DFT results

We ran HSE06 + SOC on electrons in CaHgSn (P63mc) and found that its Seebeck coefficient at room temperature and a carrier concentration of 1e+18 cm⁻³ is -31 μV K⁻¹, its Seebeck coefficient at room temperature and a carrier concentration of 1e+19 cm⁻³ is -32 μV K⁻¹, its Seebeck coefficient at room temperature and a carrier concentration of 1e+20 cm⁻³ is -38 μV K⁻¹ and its Seebeck coefficient at room temperature and a carrier concentration of 1e+21 cm⁻³ is -34 μV K⁻¹.
When mobile electrons in RhIn₃ (P4₂/mnm) is calculated with r2SCAN + SOC (remark: The undoped crystal's own electrons and holes change the coefficient by 10 μV/K or more up to 10²¹ per cm³ at 300 K, up to 10²¹ at 600 K and up to 10²¹ at 900 K, and the second set's often at heavier doping and lower temperature too. Those values, of which some even have their sign reversed, hang on the overlap, and on giving electrons and holes the same relaxation time. HSE06 gives these bands no gap), the Seebeck coefficient at room temperature and a carrier concentration of 1e+18 cm⁻³ is -2 μV K⁻¹, the Seebeck coefficient at room temperature and a carrier concentration of 1e+19 cm⁻³ is -2 μV K⁻¹, the Seebeck coefficient at room temperature and a carrier concentration of 1e+20 cm⁻³ is -2 μV K⁻¹ and the Seebeck coefficient at room temperature and a carrier concentration of 1e+21 cm⁻³ is 1 μV K⁻¹.
We ran r2SCAN + SOC on hole-type charge carriers in AuSn₂As₃ (Cc) (remark: The undoped crystal's own electrons and holes change the coefficient by 10 μV/K or more up to 10²⁰ per cm³ at 300 K, up to 10²⁰ at 600 K and up to 10²¹ at 900 K, and the second set's often at heavier doping and lower temperature too. Those values, of which some even have their sign reversed, hang on the overlap, and on giving electrons and holes the same relaxation time. r2SCAN can close a real gap. HSE06 gives these bands no gap) and found that its Seebeck coefficient at room temperature and a carrier concentration of 1e+18 cm⁻³ is -10 μV K⁻¹, its Seebeck coefficient at room temperature and a carrier concentration of 1e+19 cm⁻³ is -10 μV K⁻¹, its Seebeck coefficient at room temperature and a carrier concentration of 1e+20 cm⁻³ is -4 μV K⁻¹ and its Seebeck coefficient at room temperature and a carrier concentration of 1e+21 cm⁻³ is 29 μV K⁻¹.
We ran r2SCAN + SOC on electrons in CsCu2ICl2 (P21/m) and found that its Seebeck coefficient at room temperature and a carrier concentration of 1e+18 cm⁻³ is -384 μV K⁻¹, its Seebeck coefficient at room temperature and a carrier concentration of 1e+19 cm⁻³ is -195 μV K⁻¹ and its Seebeck coefficient at room temperature and a carrier concentration of 1e+20 cm⁻³ is -60 μV K⁻¹.
We ran r2SCAN + SOC on mobile electrons in ZnInAsTe (R3m) (remark: The undoped crystal's own electrons and holes change the coefficient by 10 μV/K or more up to 10¹⁸ per cm³ at 900 K, and the second set's often at heavier doping and lower temperature too. Those values hang on the gap, and on giving electrons and holes the same relaxation time. r2SCAN usually makes a gap too narrow. HSE06 gives these bands a gap of 0.81 eV) and found that its Seebeck coefficient at room temperature and a carrier concentration of 1e+18 cm⁻³ is -143 μV K⁻¹ and its Seebeck coefficient at room temperature and a carrier concentration of 1e+19 cm⁻³ is -46 μV K⁻¹.
We ran HSE06 + SOC on mobile electrons in cubic titanium diphosphate (Pa3̄) and found that its Seebeck coefficient at room temperature and a carrier concentration of 1e+18 cm⁻³ is -631 μV K⁻¹, its Seebeck coefficient at room temperature and a carrier concentration of 1e+19 cm⁻³ is -434 μV K⁻¹, its Seebeck coefficient at room temperature and a carrier concentration of 1e+20 cm⁻³ is -241 μV K⁻¹ and its Seebeck coefficient at room temperature and a carrier concentration of 1e+21 cm⁻³ is -83 μV K⁻¹.
When holes in NaLaTiO4 (P4/nmm) is calculated with r2SCAN + SOC (remark: The holes are so heavy that they may hop rather than move in bands, which the calculation assumes), the Seebeck coefficient at room temperature and a carrier concentration of 1e+18 cm⁻³ is 800 μV K⁻¹, the Seebeck coefficient at room temperature and a carrier concentration of 1e+19 cm⁻³ is 602 μV K⁻¹, the Seebeck coefficient at room temperature and a carrier concentration of 1e+20 cm⁻³ is 404 μV K⁻¹ and the Seebeck coefficient at room temperature and a carrier concentration of 1e+21 cm⁻³ is 205 μV K⁻¹.
We ran DFT-HSE06 on hole-type charge carriers in PrBi₂O₄Br (P4/mmm) and found that its Seebeck coefficient at room temperature and a carrier concentration of 1e+18 cm⁻³ is 567 μV K⁻¹, its Seebeck coefficient at room temperature and a carrier concentration of 1e+19 cm⁻³ is 370 μV K⁻¹, its Seebeck coefficient at room temperature and a carrier concentration of 1e+20 cm⁻³ is 184 μV K⁻¹ and its Seebeck coefficient at room temperature and a carrier concentration of 1e+21 cm⁻³ is 65 μV K⁻¹.
We ran r2SCAN + SOC on hole-type charge carriers in lead monotelluride (P6₃/mmc) (remark: The undoped crystal's own electrons and holes change the coefficient by 10 μV/K or more up to 10²⁰ per cm³ at 300 K, up to 10²¹ at 600 K and up to 10²¹ at 900 K, and the second set's often at heavier doping and lower temperature too. Those values hang on the overlap, and on giving electrons and holes the same relaxation time. r2SCAN can close a real gap. HSE06 gives these bands no gap) and found that its Seebeck coefficient at room temperature and a carrier concentration of 1e+20 cm⁻³ is 73 μV K⁻¹ and its Seebeck coefficient at room temperature and a carrier concentration of 1e+21 cm⁻³ is 67 μV K⁻¹.
When mobile electrons in arsenopyrite iron arsenide sulfide is calculated with r2SCAN + SOC (remark: The undoped crystal's own electrons and holes change the coefficient by 10 μV/K or more up to 10¹⁸ per cm³ at 600 K and up to 10¹⁹ at 900 K, and the second set's often at heavier doping and lower temperature too. Those values hang on the gap, and on giving electrons and holes the same relaxation time. r2SCAN usually makes a gap too narrow), the Seebeck coefficient at room temperature and a carrier concentration of 1e+18 cm⁻³ is -631 μV K⁻¹, the Seebeck coefficient at room temperature and a carrier concentration of 1e+19 cm⁻³ is -433 μV K⁻¹, the Seebeck coefficient at room temperature and a carrier concentration of 1e+20 cm⁻³ is -243 μV K⁻¹ and the Seebeck coefficient at room temperature and a carrier concentration of 1e+21 cm⁻³ is -106 μV K⁻¹.
When hole-type charge carriers in InSbTe₂ (R3m) is calculated with HSE06 + SOC, the Seebeck coefficient at room temperature and a carrier concentration of 1e+18 cm⁻³ is -7 μV K⁻¹, the Seebeck coefficient at room temperature and a carrier concentration of 1e+20 cm⁻³ is 80 μV K⁻¹ and the Seebeck coefficient at room temperature and a carrier concentration of 1e+21 cm⁻³ is 24 μV K⁻¹.
We ran HSE06 + SOC on electrons in GaAlN2 (Pmc21) and found that its Seebeck coefficient at room temperature and a carrier concentration of 1e+18 cm⁻³ is -322 μV K⁻¹, its Seebeck coefficient at room temperature and a carrier concentration of 1e+19 cm⁻³ is -143 μV K⁻¹ and its Seebeck coefficient at room temperature and a carrier concentration of 1e+20 cm⁻³ is -38 μV K⁻¹.
When mobile electrons in LaPt₂B (P6₂22) is calculated with r2SCAN + SOC (remark: The undoped crystal's own electrons and holes change the coefficient by 10 μV/K or more up to 10²¹ per cm³ at 300 K, up to 10²¹ at 600 K and up to 10²¹ at 900 K, and the second set's often at heavier doping and lower temperature too. Those values hang on the overlap, and on giving electrons and holes the same relaxation time. r2SCAN can close a real gap. HSE06 gives these bands no gap), the Seebeck coefficient at room temperature and a carrier concentration of 1e+18 cm⁻³ is 0 μV K⁻¹, the Seebeck coefficient at room temperature and a carrier concentration of 1e+19 cm⁻³ is 0 μV K⁻¹, the Seebeck coefficient at room temperature and a carrier concentration of 1e+20 cm⁻³ is 0 μV K⁻¹ and the Seebeck coefficient at room temperature and a carrier concentration of 1e+21 cm⁻³ is -1 μV K⁻¹.
When holes in Hf2ZrNiPd3As4 (Pm) is calculated with r2SCAN + SOC (remark: The undoped crystal's own electrons and holes change the coefficient by 10 μV/K or more up to 10²⁰ per cm³ at 300 K, up to 10²¹ at 600 K and up to 10²¹ at 900 K, and the second set's often at heavier doping and lower temperature too. Those values, of which some even have their sign reversed, hang on the overlap, and on giving electrons and holes the same relaxation time. r2SCAN can close a real gap. HSE06 gives these bands no gap), the Seebeck coefficient at room temperature and a carrier concentration of 1e+18 cm⁻³ is -5 μV K⁻¹, the Seebeck coefficient at room temperature and a carrier concentration of 1e+19 cm⁻³ is -5 μV K⁻¹, the Seebeck coefficient at room temperature and a carrier concentration of 1e+20 cm⁻³ is 1 μV K⁻¹ and the Seebeck coefficient at room temperature and a carrier concentration of 1e+21 cm⁻³ is 27 μV K⁻¹.
We ran HSE06 + SOC on hole-type charge carriers in La₃SbO₃ (C2/m) and found that its Seebeck coefficient at room temperature and a carrier concentration of 1e+18 cm⁻³ is 535 μV K⁻¹, its Seebeck coefficient at room temperature and a carrier concentration of 1e+19 cm⁻³ is 339 μV K⁻¹, its Seebeck coefficient at room temperature and a carrier concentration of 1e+20 cm⁻³ is 162 μV K⁻¹ and its Seebeck coefficient at room temperature and a carrier concentration of 1e+21 cm⁻³ is 36 μV K⁻¹.
We ran HSE06 + SOC on electrons in CsLiSO4 (Pnma) and found that its Seebeck coefficient at room temperature and a carrier concentration of 1e+18 cm⁻³ is -405 μV K⁻¹, its Seebeck coefficient at room temperature and a carrier concentration of 1e+19 cm⁻³ is -214 μV K⁻¹ and its Seebeck coefficient at room temperature and a carrier concentration of 1e+20 cm⁻³ is -67 μV K⁻¹.
We ran r2SCAN + SOC on hole-type charge carriers in KInP₂S₇ (C2) and found that its Seebeck coefficient at room temperature and a carrier concentration of 1e+18 cm⁻³ is 646 μV K⁻¹, its Seebeck coefficient at room temperature and a carrier concentration of 1e+19 cm⁻³ is 448 μV K⁻¹, its Seebeck coefficient at room temperature and a carrier concentration of 1e+20 cm⁻³ is 254 μV K⁻¹ and its Seebeck coefficient at room temperature and a carrier concentration of 1e+21 cm⁻³ is 78 μV K⁻¹.
We ran HSE06 + SOC on holes in Ba2MgC6O6N6 (R-3) (remark: The holes are so heavy that they may hop rather than move in bands, which the calculation assumes) and found that its Seebeck coefficient at room temperature and a carrier concentration of 1e+18 cm⁻³ is 779 μV K⁻¹, its Seebeck coefficient at room temperature and a carrier concentration of 1e+19 cm⁻³ is 580 μV K⁻¹, its Seebeck coefficient at room temperature and a carrier concentration of 1e+20 cm⁻³ is 382 μV K⁻¹ and its Seebeck coefficient at room temperature and a carrier concentration of 1e+21 cm⁻³ is 182 μV K⁻¹.
We ran r2SCAN + SOC on holes in KAl(CO3)(OH)2 (Cmcm) and found that its Seebeck coefficient at room temperature and a carrier concentration of 1e+18 cm⁻³ is 683 μV K⁻¹, its Seebeck coefficient at room temperature and a carrier concentration of 1e+19 cm⁻³ is 485 μV K⁻¹, its Seebeck coefficient at room temperature and a carrier concentration of 1e+20 cm⁻³ is 290 μV K⁻¹ and its Seebeck coefficient at room temperature and a carrier concentration of 1e+21 cm⁻³ is 119 μV K⁻¹.
We ran HSE06 + SOC on hole-type charge carriers in alarsite (aluminum orthoarsenate) (remark: The holes are so heavy that they may hop rather than move in bands, which the calculation assumes) and found that its Seebeck coefficient at room temperature and a carrier concentration of 1e+18 cm⁻³ is 786 μV K⁻¹, its Seebeck coefficient at room temperature and a carrier concentration of 1e+19 cm⁻³ is 588 μV K⁻¹, its Seebeck coefficient at room temperature and a carrier concentration of 1e+20 cm⁻³ is 390 μV K⁻¹ and its Seebeck coefficient at room temperature and a carrier concentration of 1e+21 cm⁻³ is 193 μV K⁻¹.
We ran HSE06 + SOC on holes in Na2Zn2O3 (P21/c) and found that its Seebeck coefficient at room temperature and a carrier concentration of 1e+18 cm⁻³ is 524 μV K⁻¹, its Seebeck coefficient at room temperature and a carrier concentration of 1e+19 cm⁻³ is 329 μV K⁻¹, its Seebeck coefficient at room temperature and a carrier concentration of 1e+20 cm⁻³ is 161 μV K⁻¹ and its Seebeck coefficient at room temperature and a carrier concentration of 1e+21 cm⁻³ is 78 μV K⁻¹.
We ran HSE06 + SOC on hole-type charge carriers in C₁₆H₂₀FeN₁₄S₂ (P1̄) (remark: The holes are so heavy that they may hop rather than move in bands, which the calculation assumes) and found that its Seebeck coefficient at room temperature and a carrier concentration of 1e+18 cm⁻³ is 724 μV K⁻¹, its Seebeck coefficient at room temperature and a carrier concentration of 1e+19 cm⁻³ is 525 μV K⁻¹ and its Seebeck coefficient at room temperature and a carrier concentration of 1e+20 cm⁻³ is 326 μV K⁻¹.
We ran HSE06 + SOC on hole-type charge carriers in In₂SiF₆ (Fmmm) and found that its Seebeck coefficient at room temperature and a carrier concentration of 1e+18 cm⁻³ is 526 μV K⁻¹, its Seebeck coefficient at room temperature and a carrier concentration of 1e+19 cm⁻³ is 328 μV K⁻¹, its Seebeck coefficient at room temperature and a carrier concentration of 1e+20 cm⁻³ is 142 μV K⁻¹ and its Seebeck coefficient at room temperature and a carrier concentration of 1e+21 cm⁻³ is 33 μV K⁻¹.
When hole-type charge carriers in BiMg₂VO₆ (Cmcm) is calculated with r2SCAN + SOC, the Seebeck coefficient at room temperature and a carrier concentration of 1e+18 cm⁻³ is 680 μV K⁻¹, the Seebeck coefficient at room temperature and a carrier concentration of 1e+19 cm⁻³ is 482 μV K⁻¹, the Seebeck coefficient at room temperature and a carrier concentration of 1e+20 cm⁻³ is 286 μV K⁻¹ and the Seebeck coefficient at room temperature and a carrier concentration of 1e+21 cm⁻³ is 99 μV K⁻¹.